{"compound": "In2ScS4", "space_group": "No. 166", "method": "r²SCAN+rVV10", "unit cell volume (hexagonal axes, Z = 3) [Å³]": 504.6}
{"compound": "NpNa2N3", "space_group": "No. 12", "method": "r2SCAN", "unit cell volume (24 atoms) [Å³]": 335.8}
{"compound": "Ta3Na6Cl13", "space_group": "No. 225", "method": "r2SCAN", "unit cell volume [Å³]": 4699, "number of formula units Z": 8}
{"compound": "RhNbGe", "space_group": "No. 62", "method": "r2SCAN", "unit cell volume [Å³]": 184.6, "number of formula units Z": 4}
{"compound": "Cu3Au-type Pb3Na", "method": "LDA", "unit cell volume (4 atoms) [Å³]": 107.3, "volume per atom [Å³]": 26.82}
{"compound": "PtLaSbO6", "space_group": "No. 149", "method": "HISS", "unit-cell volume (Z = 1) [Å³]": 123.0}
{"compound": "SnGe4", "space_group": "No. 74", "method": "r²SCAN+rVV10", "volume of the unit cell [Å³]": 497.8, "number of formula units Z": 4}
{"compound": "MoTiGe4", "space_group": "No. 65", "method": "PBEsol", "unit cell volume (12 atoms) [Å³]": 182.0}
{"compound": "Cd6TeS3Se2", "space_group": "Cm", "method": "SevenNet-l3i5 (machine-learned potential)", "volume of the conventional unit cell (24 atoms) [Å³]": 695.4, "volume per atom [Å³]": 28.97}
{"compound": "InAu2Mn", "space_group": "No. 47", "method": "PBEsol", "cell volume (4 atoms) [Å³]": 69.33, "volume per atom [Å³]": 17.33}
{"compound": "double perovskite IrGdSr2O6", "method": "r2SCAN", "volume of the conventional unit cell (20 atoms) [Å³]": 279.4}
{"compound": "RuNb2Zr2", "space_group": "No. 139", "method": "r2SCAN", "conventional cell volume (10 atoms) [Å³]": 186.1, "volume per atom [Å³]": 18.61}
{"compound": "Cd2Ca2Te3Se", "space_group": "No. 5", "method": "r²SCAN+rVV10", "cell volume V (16 atoms) [Å³]": 590.1, "volume per atom [Å³]": 36.88}
{"compound": "Ga3Pt2Y2", "space_group": "No. 12", "method": "GAM", "conventional cell volume [Å³]": 272.8, "number of formula units Z": 2, "volume per atom [Å³]": 19.48}
{"compound": "CaBaCs4Cl4IBr3", "space_group": "No. 38", "method": "r2SCAN", "unit-cell volume [Å³]": 1193, "number of atoms in the cell": 28, "volume per atom [Å³]": 42.60}
{"compound": "PtGe2Si21O48", "space_group": "No. 5", "method": "r2SCAN", "volume of the unit cell (144 atoms) [Å³]": 1882}
{"compound": "α-PbO2-type SnO2", "space_group": "Pbcn", "method": "rigid-ion Morse (force field)", "unit cell volume (12 atoms) [Å³]": 142.2, "volume per atom [Å³]": 11.85}
{"compound": "Cu3Rh", "space_group": "No. 47", "method": "PBEsol", "cell volume [Å³]": 47.99, "number of atoms in the cell": 4}
{"compound": "Zn6GaZrTiO4N5", "space_group": "Cc", "method": "HSE06", "cell volume (Z = 4) [Å³]": 891.4, "volume per atom [Å³]": 12.38}
{"compound": "MnOF3", "space_group": "No. 136", "method": "r²SCAN+rVV10", "unit cell volume (20 atoms) [Å³]": 225.2}
{"compound": "Ti4KO3N2", "space_group": "No. 166", "method": "r²SCAN+rVV10", "volume of the unit cell (hexagonal axes, Z = 3) [Å³]": 316.5}
{"compound": "CsCl-type AlRu", "method": "PBEsol", "unit-cell volume [Å³]": 26.35, "number of formula units Z": 1}
{"compound": "Sr2O5I", "space_group": "No. 5", "method": "MACE-MPA-0 (machine-learned potential)", "unit cell volume [Å³]": 299.2, "number of atoms in the cell": 16, "volume per atom [Å³]": 18.70}
{"compound": "orthorhombic PtSi", "space_group": "Pnma", "method": "r2SCAN", "unit cell volume (Z = 4) [Å³]": 120.6}